Fm-3m PbSe(111) on P41212 TeO2(110) was studied in r2SCAN+rVV10, where its W$_{sep}$ equals 0.746 J/m², its shortest nearest-neighbor distance across the interface equals 2.30 Å and its dipole potential step across the interface equals 0.286 eV. Within r²SCAN, Ba4 In2 Sr1 (space group R-3m) is found to have a ΔH$_f$ of -0.35 eV/atom. amorphous Si$_{20}$Al$_{7.7}$Na$_{6.2}$B$_{4.6}$O$_{61.5}$ was studied in r2SCAN+rVV10 (remark: a learned potential made the glass), where its Cahill-Pohl minimum thermal conductivity at 300 K equals 0.96 W/(m·K), its high-temperature limit of the Cahill-Pohl minimum thermal conductivity equals 1.1 W/(m·K), its longitudinal sound velocity equals 5.24 km s⁻¹ and its S-wave velocity equals 3.10 km s⁻¹. Within r²SCAN, B1 Pd4 (space group C2/c) is found to have a palladium 4d occupation number per atom of 9.3, an occupied Pd 4d band center relative to the Fermi level of -2.93 eV, a boron 2p occupation number per atom of 2.2 and an occupied B 2p band center relative to the Fermi level of -5.18 eV. Within r2SCAN+rVV10 with HSE06 band edges, the Ag$_3$PS$_4$(100)/BaSnO$_3$(100) heterojunction is found to have a valence band offset (Ag$_3$PS$_4$ relative to BaSnO$_3$) of 0.974 eV and a conduction band offset (Ag$_3$PS$_4$ relative to BaSnO$_3$) of 0.686 eV. Within r2SCAN+rVV10, YSe(100) grown on Cu(100) is found to have a W$_{sep}$ of 1.60 J/m², a shortest nearest-neighbor distance across the interface of 2.64 Å and a V$_{CPD}$ of -1.80 eV. Within r²SCAN, Cu1 O3 Ti1 (space group P2$_1$/c) (remark: the magnetic order is undecided) is found to have a site magnetic moment (max.) of 0.66 μ_B, a μ_0M_s of 0.22 T and a magnetic energy difference ΔE = E$_{other}$ − E$_{FM}$ (lowest-energy other order) of 0.0 meV per magnetic atom. Within r²SCAN, a random alloy of (Gd$_x$La$_{1-x}$)$_2$Sn$_2$O$_7$ (x = 0.375) (space group Fd-3m) is found to have a D$_{calc}$ of 7.08 g/cm³ and an excess volume relative to Vegard's law of 0.0 %. Electrons in Au1 Co1 S2 (space group P6$_3$/mmc) was studied in r2SCAN+SOC (remark: The undoped crystal's own electrons and holes change the coefficient by 10 μV/K or more up to 10¹⁹ per cm³ at 600 K and up to 10²⁰ at 900 K, and the second set's often at heavier doping and lower temperature too. Those values hang on the gap, and on giving electrons and holes the same relaxation time. r2SCAN usually makes a gap too narrow. HSE06 gives these bands a gap of 1.17 eV), where its peak thermoelectric power factor per relaxation time at 300 K for a thermopower magnitude of 100 μV/K or more equals 27 ×10¹⁰ W/(m K² s). Within HSE06, a niobium–carbon defect pair (NbZr–CO) in m-ZrO$_2$ (remark: C_O–Nb_Zr(+7) may not be converged; C_O(+6) may not be converged) is found to have a pair binding energy for C$_{O}^{6+}$ + Nb$_{Zr}^{+}$ → (C$_{O}$-Nb$_{Zr}$)$^{7+}$ (positive = bound) of -0.80 eV. Ba1 Pd2 Zn1 (space group Pmmn) was studied in HSE06, where its ΔH$_f$ equals -0.70 eV/atom. Within r2SCAN+SOC, C4H10N2O2 (space group Pnma) is found to have a SOC-induced valence-band spin splitting of 0.00 meV, an α (VB spin splitting) of 0.00 eV Å, a conduction-band spin splitting of 0.00 meV and a spin-splitting coefficient α for conduction electrons of 0.00 eV Å. Ba1 In1 Si1 (space group P6$_3$/mmc) was studied in r²SCAN, where its ⟨V$_{Bader}$⟩(Ba) equals 29.7 Å³, its ⟨V$_{Bader}$⟩(In) equals 30.3 Å³ and its ⟨V$_{Bader}$⟩(Si) equals 31.9 Å³. Iron at the gallium position (FeGa) in As8 Ga7 In1 (space group F-43m) (24g (0.0, 0.25, 0.25)) was studied in r2SCAN with HSE06 band edges, where its unpaired electron count at charge 0 equals 5 and its unpaired electron count at charge -1 equals 4. Within r2SCAN with HSE06 band edges, Ho on Ag's site in Ag2GaBO4 (space group I-4) (site 2a at 0 0 0, in equilibrium with the phases into which the crystal would decompose) (remark: further charges may be stable) is found to have an energy of formation for net charge +1 with the electron chemical potential at the VBM of 1.57 eV and an energy of formation for net charge 0 with the electron chemical potential at the VBM of 3.60 eV. strontium hexaferrite (SrFe$_{12}$O$_{19}$) was studied in HSE06, where its calculated bandgap energy equals 2.65 eV. Measurements on it find a smallest direct gap of 1.7 eV. Within r2SCAN+rVV10 shifted to the HSE06 gap, MgMnTe4 (space group P21/c) is found to have a static refractive index n(0) of 3.24, a clamped-ion dielectric permittivity ε(∞) of 10.5, a n(589 nm) of 3.91, a birefringence in the long-wavelength limit of 0.066, an optical birefringence at 589 nm of 0.353 and a direct optical absorption onset E$_{onset}$ at 1 μm⁻¹ of 1.44 eV. Cr4 Se8 Sn1 (space group R-3m) was studied in r²SCAN, where its rms atomic displacement of chromium per Cartesian direction at 0 K equals 0.047 Å, its rms atomic displacement of tin per Cartesian direction at 0 K equals 0.044 Å and its rms atomic displacement of selenium per Cartesian direction at 0 K equals 0.044 Å. H6 K2 Zr1 (space group P-62m) was studied in r²SCAN, where its atomic volume equals 12.9 A^3/atom. Ir1 Sc4 Zn1 (space group F-43m) was studied in r²SCAN, where its atomic volume equals 20.4 A^3/atom. Within GGA-PBEsol, C2 Mo1 Nb2 Ta1 (space group P3m1) is found to have a C$_{33}$ of 471.3 GPa, a C$_{44}$ of 100.1 GPa, a ħω_p (directional average) of 3.965 eV, an unscreened plasma energy in the basal plane of 3.893 eV, a Drude plasma energy ħω_p along the c axis of 4.106 eV and a ⟨ρλ⟩ (orientational average) of 15.66 10⁻¹⁶ Ω m². Within r2SCAN+U, Sr3CuFe2O8 (space group Pmm2) is found to have a C11 of 273 GPa, a C12 of 113 GPa, a C13 of 95.5 GPa, a C22 of 212 GPa, a C23 of 63.7 GPa and a C33 of 226 GPa. Within r²SCAN, La2 Mg1 Pd4 Zn3 (space group P-4m2) is found to have an absolute value of eQV_zz/h at the magnesium nucleus of 0.645 MHz and a highest Mg NQR frequency of 0.194 MHz. B2 C1 Ni1 Rh1 Y1 (space group I-4m2) was studied in GGA-PBEsol, where its bulk resistivity at room temperature equals 14.3 μΩ-cm. Within SOGGA11, C6 Hf1 Si2 Ti3 (space group P3m1) is found to have a calculated direct band gap of 0.877 eV. Within HSE06, Cu3 F6 K1 (space group P1) is found to have a calculated single-spin-channel band gap of 4.68 eV. Within r²SCAN, Hf4 N5 (space group I4/m) is found to have an atomic volume of 12.6 A^3/atom. Within r²SCAN, Cu1 Mg7 O8 (space group R-3m) is found to have an electronic DOS in a window of about ±0.4 eV centered on the Fermi energy of 0.162 states/eV per atom, a spin polarisation near the Fermi level of -99.97 % and a maximum spin magnetic moment on a single atom of 0.645 μ_B. Within G0W0 from r2SCAN, Rb4CaY2HfO8 (space group Cmce) is found to have a calculated G₀W₀ quasiparticle band gap of 6.07 eV. C$_{14}$H$_9$Cu$_2$N$_5$S$_2$ (space group P-1) was studied in HSE06, where its calculated minimum direct band gap equals 2.27 eV and its calculated band gap in the presence of spin-orbit coupling equals 2.20 eV. A dilute Sn solute in NbMn$_2$ Laves phase was studied in r²SCAN (remark: it replaces Nb), where its enthalpy of solution at saturation equals 0.25 eV and its solute misfit volume equals 2.9 Å³ per solute atom. Within r²SCAN, Ca2NiCu3Ge4 (space group P-4m2) (remark: metallic, and in good metals electrons carry most of the heat) is found to have a bulk/shear modulus ratio of 2.81, a compressional wave velocity of 4.70 km s⁻¹, a shear wave velocity of 2.31 km s⁻¹, an average speed of sound of 2.59 km s⁻¹, a Debye temperature T$_D$ of 300 K and an amorphous limit of the lattice thermal conductivity of 0.78 W/(m·K).